Simulation summary

Formula & Space group & Method & Result & measured \\
\hline
HfTi2N & Cmmm & r2SCAN, harmonic & r2SCAN ratio of the top to the bottom of the first phonon gap (1 if gapless) 1.02; ZPVE (r²SCAN) 55.3 meV per atom; entropy of lattice vibrations at 298 K at the r2SCAN level 90.8 J/(mol K) & - \\
vanadium digermanide (VGe2) & I4/mmm & PBEsol+DMFT & γel 3.630 mJ/(mol K²) & - \\
Sc6SnSe3 & P2_1/m & DFT (r2SCAN) & energy above the convex hull 98 meV per atom; atomization energy per atom 4.71 eV/atom; DOS at EF 0.70 per eV per atom; bare electronic specific heat coefficient γ 16.5 mJ/(mol K²); mass per unit volume 4.62 g cm⁻³; formation energy per atom including spin-orbit coupling -1.207 eV/atom & - \\
Au4Al:Pd,Ga (2 Pd_Au per 16 Au sites, 1 Ga_Al per 4 Al sites) & - & DFT (r2SCAN) & relative formation volume -2.38 %; enthalpy of formation from the elements -0.250 eV/atom; energy relative to the lowest-energy decomposition products 0.016 eV/atom & - \\
InCrSe2 & R-3m & DFT (r2SCAN) & energy above the convex hull 126 meV per atom; atomization energy per atom 3.32 eV/atom; DOS at EF 0.27 per eV per atom; bare electronic specific heat coefficient γ 2.56 mJ/(mol K²); mass per unit volume 5.69 g cm⁻³ & - \\
marcasite-type osmium diphosphide (OsP2) & Pnnm & DFT (r2SCAN) & vib. entropy (50 K) 2.4 J/(mol K); vib. entropy (100 K) 12.6 J/(mol K); vib. entropy (200 K) 38.4 J/(mol K); vib. entropy (298 K) 61.2 J/(mol K); vib. entropy (600 K) 108.0 J/(mol K); vib. entropy (1000 K) 145.2 J/(mol K) & standard entropy 20 cal/(mol K) (298 K) \\
Sr2Pd3Sb2 & P2_1/c & r2SCAN+rVV10 & energy above the convex hull 98 meV per atom; atomization energy per atom 4.07 eV/atom; DOS at EF 0.16 per eV per atom; bare electronic specific heat coefficient γ 2.59 mJ/(mol K²); mass per unit volume 6.97 g cm⁻³; formation energy per atom including spin-orbit coupling -0.810 eV/atom & - \\
ThAg2P2 & P-3m1 & DFT (r2SCAN) & vib. entropy (50 K) 29.0 J/(mol K); vib. entropy (100 K) 75.0 J/(mol K); vib. entropy (200 K) 143.0 J/(mol K); vib. entropy (298 K) 188.5 J/(mol K); vib. entropy (600 K) 273.0 J/(mol K); vib. entropy (1000 K) 336.0 J/(mol K) & - \\
perovskite rubidium copper trifluoride (RbCuF3) & I4/mcm & DFT (r2SCAN) & constant-volume heat capacity (Cv, 50 K) 30.5 J/(mol K); constant-volume heat capacity (Cv, 100 K) 67.0 J/(mol K); constant-volume heat capacity (Cv, 200 K) 99.5 J/(mol K); constant-volume heat capacity (Cv, 298 K) 111.5 J/(mol K); constant-volume heat capacity (Cv, 600 K) 121.0 J/(mol K); constant-volume heat capacity (Cv, 1000 K) 123.5 J/(mol K) & - \\
Cs3TlPu2Cl9 & C2/m & r2SCAN+U & energy above the convex hull 56 meV per atom; DOS at EF 0.47 per eV per atom; bare electronic specific heat coefficient γ 16.7 mJ/(mol K²); mass per unit volume 4.22 g cm⁻³; DOS at the Fermi level (SOC included) 0.47 per eV per atom & - \\
SrCa3Te4 & Cmmm & r2SCAN+rVV10 & constant-volume heat capacity (Cv, 50 K) 89.6 J/(mol K); constant-volume heat capacity (Cv, 100 K) 155.2 J/(mol K); constant-volume heat capacity (Cv, 200 K) 186.4 J/(mol K); constant-volume heat capacity (Cv, 298 K) 193.6 J/(mol K); constant-volume heat capacity (Cv, 600 K) 198.4 J/(mol K); constant-volume heat capacity (Cv, 1000 K) 199.2 J/(mol K) & - \\
Mg16Al12Ge & R3m & DFT (r2SCAN) & energy above the convex hull 48 meV per atom; atomization energy per atom 2.57 eV/atom; DOS at EF 0.34 per eV per atom; bare electronic specific heat coefficient γ 23.5 mJ/(mol K²); mass per unit volume 2.29 g cm⁻³ & - \\
ilmenite-type CuVO3 & R-3 & PBEsol, harmonic, at constant volume & constant-volume heat capacity at 298 K (PBEsol, harmonic approximation) 96.5 J/(mol K) & - \\
AgCuO2 & Pmmm & PBEsol+DMFT & γel 11.552 mJ/(mol K²) & - \\
LaNi3P2 & C2/m & DFT (r2SCAN) & energy above the convex hull 67 meV per atom; atomization energy per atom 5.01 eV/atom; DOS at EF 0.75 per eV per atom; bare electronic specific heat coefficient γ 10.56 mJ/(mol K²); mass per unit volume 7.04 g cm⁻³ & - \\
Ba3MgIn2 & P4/mmm & DFT (r2SCAN) & energy above the convex hull 75 meV per atom; atomization energy per atom 2.47 eV/atom; DOS at EF 0.82 per eV per atom; bare electronic specific heat coefficient γ 11.52 mJ/(mol K²); mass per unit volume 4.63 g cm⁻³ & - \\